{"formula": "AlGaN (Al content 31.25%)/InAlN (In content 12.5%) heterojunction on a (0001) GaN substrate", "xc": "HSE06+SOC", "remark": "this method failed a lab check: barrier for holes", "valence-band edge of Al0.3125Ga0.6875N above that of In0.125Al0.875N [eV]": 0.242}
{"formula": "InGaN (In content 12.5%)/AlN heterojunction on a (0001) Al0.625Ga0.375N substrate", "xc": "HSE06+SOC", "remark": "this method failed a lab check: barrier for holes", "valence-band edge of In0.125Ga0.875N above that of AlN [eV]": 0.884}
{"formula": "β-(In0.125Ga0.875)2O3/β-(Al0.125Ga0.875)2O3 heterojunction on a (010) β-(Al0.125Ga0.875)2O3 substrate", "xc": "a dielectric-dependent hybrid+SOC", "remark": "this method failed a lab check: barrier for holes", "valence-band edge of β-(In0.125Ga0.875)2O3 above that of β-(Al0.125Ga0.875)2O3 [eV]": -0.048}
{"formula": "In0.5625Al0.4375As0.1875P0.75Sb0.0625/Ge heterojunction on a (110) GaAs substrate", "xc": "HSE06+SOC", "valence-band edge of In0.5625Al0.4375As0.1875P0.75Sb0.0625 above that of Ge [eV]": -0.836, "calculated bandgap of In0.5625Al0.4375As0.1875P0.75Sb0.0625 [eV]": 1.606, "calculated bandgap of Ge [eV]": 0.711}
{"formula": "InAlP (In content 56.25%)/GaAsP (P content 50%) heterojunction on a (110) GaAs substrate", "xc": "HSE06+SOC", "valence-band edge of In0.5625Al0.4375P above that of GaAs0.5P0.5 [eV]": -0.494, "calculated bandgap of GaAs0.5P0.5 [eV]": 1.639}
{"formula": "β-Al0.5In0.5GaO3/β-Ga2O3 heterojunction on a (001) β-Al0.5In0.5GaO3 substrate", "xc": "a dielectric-dependent hybrid+SOC", "remark": "this method failed a lab check: barrier for holes", "valence-band edge of β-Al0.5In0.5GaO3 above that of β-Ga2O3 [eV]": 0.122}
{"formula": "CaHf0.75Sn0.25O3/BaTiO3 heterojunction on a (001) SrTiO3 substrate", "xc": "a dielectric-dependent hybrid+SOC", "valence-band edge of CaHf0.75Sn0.25O3 above that of BaTiO3 [eV]": -0.815, "calculated bandgap of CaHf0.75Sn0.25O3 [eV]": 6.85, "calculated bandgap of BaTiO3 [eV]": 3.20}
{"formula": "SrZr0.25Ti0.75O3/CaTiO3 heterojunction on a (001) NdGaO3 substrate", "xc": "a dielectric-dependent hybrid+SOC", "valence-band edge of SrZr0.25Ti0.75O3 above that of CaTiO3 [eV]": -0.130, "calculated bandgap of SrZr0.25Ti0.75O3 [eV]": 3.825, "calculated bandgap of CaTiO3 [eV]": 3.881}
{"formula": "PbSnO3/BaZr0.5Ge0.5O3 heterojunction on a (001) PbSnO3 substrate", "xc": "a dielectric-dependent hybrid+SOC", "valence-band edge of PbSnO3 above that of BaZr0.5Ge0.5O3 [eV]": 0.737, "calculated bandgap of PbSnO3 [eV]": 3.003, "calculated bandgap of BaZr0.5Ge0.5O3 [eV]": 5.950}
{"formula": "La0.5Y0.5Ga0.75Lu0.25O3/BiScO3 heterojunction on a (001) La0.5Y0.5Ga0.75Lu0.25O3 substrate", "xc": "a dielectric-dependent hybrid+SOC", "valence-band edge of La0.5Y0.5Ga0.75Lu0.25O3 above that of BiScO3 [eV]": -0.933, "calculated bandgap of La0.5Y0.5Ga0.75Lu0.25O3 [eV]": 6.049, "calculated bandgap of BiScO3 [eV]": 3.626}
{"formula": "β-AlIn0.5Ga0.5O3/β-Al1.25In0.5Ga0.25O3 heterojunction on a (010) β-Al1.25In0.5Ga0.25O3 substrate", "xc": "a dielectric-dependent hybrid+SOC", "remark": "this method failed a lab check: barrier for holes", "valence-band edge of β-AlIn0.5Ga0.5O3 above that of β-Al1.25In0.5Ga0.25O3 [eV]": 0.0820}
{"formula": "MgZnO (Mg content 12.5%)/Mg0.25Cd0.125Zn0.625O heterojunction on a (10−10) GaN substrate", "xc": "HSE06+SOC", "remark": "this method failed a lab check: barrier for holes", "valence-band edge of Mg0.125Zn0.875O above that of Mg0.25Cd0.125Zn0.625O [eV]": 0.118}
{"formula": "InGaSb (In content 12.5%)/Al0.25Ga0.75As0.3125Sb0.6875 heterojunction on a (110) GaAs0.1875Sb0.8125 substrate", "xc": "HSE06+SOC", "valence-band edge of In0.125Ga0.875Sb above that of Al0.25Ga0.75As0.3125Sb0.6875 [eV]": 0.374, "calculated bandgap of In0.125Ga0.875Sb [eV]": 0.528}
{"formula": "Ge/Al0.3125Ga0.6875P0.625Sb0.375 heterojunction on a (110) Ge substrate", "xc": "HSE06+SOC", "valence-band edge of Ge above that of Al0.3125Ga0.6875P0.625Sb0.375 [eV]": 0.479, "calculated bandgap of Ge [eV]": 0.716, "calculated bandgap of Al0.3125Ga0.6875P0.625Sb0.375 [eV]": 1.295}
{"formula": "AlGaN (Al content 62.5%)/AlGaN (Al content 93.75%) heterojunction on a (0001) AlN substrate", "xc": "HSE06+SOC", "remark": "this method failed a lab check: barrier for holes", "valence-band edge of Al0.625Ga0.375N above that of Al0.9375Ga0.0625N [eV]": 0.275}
{"formula": "BaTiO3/SrZr0.25Ti0.75O3 heterojunction on a (001) SrTiO3 substrate", "xc": "a dielectric-dependent hybrid+SOC", "valence-band edge of BaTiO3 above that of SrZr0.25Ti0.75O3 [eV]": 0.439, "calculated bandgap of BaTiO3 [eV]": 3.203, "calculated bandgap of SrZr0.25Ti0.75O3 [eV]": 3.737}